DFT results

Q: What does DFT-r2SCAN give for Mn3Co20B6 in Fm-3m?
A: The incompressibility is 204 GPa.

Q: What does DFT-r2SCAN give for a vacancy–F defect pair (V_Si–F_O) in Si2N2O in Cmc21 (remark: the host may rearrange around F_O–v_Si(0))?
A: The (0/-) thermodynamic transition level above the valence band edge is 1.39 eV.

Q: What does DFT-PBEsol give for Fe7Al2 in P-3m1?
A: The current-weighted electron mean free path at 300 K is 7.4 nm and the current polarization (j_maj − j_min)/(j_maj + j_min) is 75 %.

Task: estimate the DFT-PBEsol result for the (010) RuIrO4 surface in Cmmm (6.3 Å film).
Answer: near-Fermi-level density of states (DOS, window half-width ≈ 0.2 eV) 0.587 states/eV per atom

Task: estimate the DFT-r2SCAN result for TiV6Cr2 in C2/m.
Answer: Ti 3d partial density of states at the Fermi level per eV per Ti atom 1.07, V 3d partial density of states at the Fermi level per eV per V atom 1.13 and Cr 3d partial density of states at the Fermi level per eV per Cr atom 0.88

Q: What does r2SCAN+rVV10 give for TaP4S5Cl5 in P-1?
A: The incompressibility is 13 GPa.

Q: What does DFT-r2SCAN give for YMg3Pt in P21/m?
A: The incompressibility is 58 GPa.

Q: What does r2SCAN with HSE06 band edges give for an Y-for-Ca substitution (Y_Ca) in cotunnite-type CaF2?
A: The zero-phonon line (ZPL) for hole capture at q = 0 is 9.17 eV, the lattice relaxation energy for hole capture by the 0 charge state is 2.14 eV, the mean phonon energy ħω for hole capture at q = 0 is 41 meV, the Huang–Rhys factor S (lower bound, hole capture, q = 0) is 51.9, the classical hole capture barrier from the configuration coordinate diagram (initial charge 0) is 5.77 eV and the free-to-bound emission peak (radiative hole capture, initial q = 0) is 7.03 eV.

Q: What does DFT-r2SCAN give for CaPdAu3 in Cmcm?
A: The Ca 3d partial density of states at the Fermi level per eV per Ca atom is 0.19, the Pd 4d partial density of states at the Fermi level per eV per Pd atom is 0.35 and the Au 5d partial density of states at the Fermi level per eV per Au atom is 0.082.

Task: estimate the SOGGA result for BSi2As in I-42d (+1% biaxial strain in the (100) plane).
Answer: total energy per atom referenced to zero strain 2.111 meV/atom and average in-plane normal stress (+ tensile, − compressive) 2.074 GPa

Task: estimate the optB88-vdW result for Pt5CdSi in P4/mmm (remark: without LO-TO splitting).
Answer: highest-frequency Γ mode without LO–TO splitting 348 cm⁻¹

Q: What does DFT-r2SCAN give for hexagonal Li2O2 in P63/mmc?
A: The main Raman peak position is 835 cm⁻¹, the area fraction of the most intense Raman line in per cent is 80, the Raman efficiency dS/dΩ of the most intense line is 1000 ×10⁻⁹ per cm per sr, the sum of the scattering efficiencies of all Raman lines is 1300 ×10⁻⁹ per cm per sr and the average electronic dielectric constant is 2.88.

Task: estimate the DFT-r2SCAN result for Mg3Nb2O8 in C2/m.
Answer: binding energy Eb of the Frohlich hole polaron 361 meV and binding energy Eb of the Frohlich electron polaron 337 meV

Q: What does r2SCAN+rVV10 give for V3Si(100) on top of Ba5Sb4(100)?
A: The closest atomic contact across the interface is 2.73 Å and the interface dipole Δ is 0.259 eV.

Task: estimate the DFT-r2SCAN result for Sc2(HPO3)3 in P63/m.
Answer: high-frequency dielectric constant 2.62, ionic contribution to the dielectric constant 3.17, refr. index 1.62, n_max − n_min 0.045, sub-bandgap reflectance 0.056 and αel 19.6 Å³ per formula unit

Q: What does DFT-r2SCAN give for CaPt2Zn in R-3m?
A: The shear elastic modulus is 58.0 GPa, the Young's modulus (Y) is 152 GPa, the Poisson coefficient is 0.31, the calculated density is 11.5 g/cm3, the B is 133 GPa and the universal anisotropy index (5G_V/GR + KV/KR − 6) is 0.34.

Q: What does DFT-r2SCAN give for a Si–Mg defect pair (Si_Hf–Mg_Hf) in HfZrO4 in Pc (an ordered alloy)?
A: The metastable (-/2-) thermodynamic transition level above the valence band edge is 0.64 eV and the metastable (2-/3-) thermodynamic transition level above the valence band edge is 4.43 eV.

Task: estimate the DFT-r2SCAN result for PtGaCrO6 in P42nm (at 300 K).
Answer: cubic-to-harmonic force ratio in percent at classical thermal displacements 13, 4ph percentage of the scattering rate of heat-carrying modes 3 and percent of lattice heat conduction due to interband phonon tunneling 1

Q: What does r2SCAN+rVV10 give for YBi3Se6 in P21/m?
A: The electron occupation of the 4d subshell per yttrium atom is 1.7, the electron occupation of the 6s subshell per bismuth atom is 2.0, the band center ε_6s − E_VBM of occupied Bi states is -10.50 eV, the electron occupation of the 6p subshell per bismuth atom is 2.3, the electron occupation of the 4p subshell per selenium atom is 4.6 and the band center ε_4p − E_VBM of occupied Se states is -2.45 eV.

Q: What does DFT-r2SCAN give for CdZrAg in P63/mmc?
A: The electron-phonon resistivity at 300 K is 34.5 uOhm cm.

Q: What does DFT-PBEsol give for K2TaNbO6 in Imm2?
A: The heat of formation is -2.70 eV per atom.

Task: estimate the DFT-r2SCAN result for GaP (remark: signs depend on the cell's orientation).
Answer: ionic Pockels coefficient r41 0.52 pm/V

Q: What does r2SCAN+rVV10 shifted to the HSE06 gap give for LiAg3Br4 in I-42m?
A: The n(0) is 1.89, the high-frequency dielectric constant is 3.58, the n at 589 nm is 1.95, the Δn (long-wavelength limit) is 0.005, the Δn at 589 nm is 0.005 and the Abbe number (νd) is 19.

Task: estimate the DFT-HSE06 result for CsCl-type LaZn in Pm-3m.
Answer: near-Fermi-level density of states (DOS, window half-width ≈ 0.2 eV) 0.848 states/eV per atom and mean carrier speed at the Fermi energy 4.416 10⁵ m/s